First-principles data

At the DFT (r2SCAN) level, triclinic PbBi₆O₄(PO₄)₄ in P1̄ shows a unit cell volume (31 atoms) of 428.4 Å³. According to GFN1-xTB (tight binding), InB4P5 in Cm has a unit cell volume of 285.9 Å³ and a number of formula units Z of 2. At the DFT (r2SCAN) level, Mg4NbBiN6 in Cm shows a unit cell volume of 331.5 Å³ and a number of formula units Z of 2. According to DFT (PBEsol), GaVSe4 in P-1 has a unit cell volume (24 atoms) of 481.3 Å³ and a volume per atom of 20.05 Å³. At the GFN1-xTB (tight binding) level, trigonal GaAl₂P₃ in P3m1 shows a unit cell volume of 130.6 Å³ and a number of formula units Z of 1. According to r2SCAN+rVV10, orthorhombic LaY₂Sb₃ in Immm has a unit cell volume of 375.8 Å³, a number of formula units Z of 2 and a volume per atom of 31.32 Å³. According to r2SCAN+D4, triclinic (SCl₂)(PSCl₃) in P1 has a unit cell volume of 234.8 Å³ and a number of formula units Z of 1. At the PET-MAD-S 1.6 (machine-learned potential) level, tetragonal YB₄ in P4/mbm shows a unit cell volume (Z = 4) of 203.7 Å³.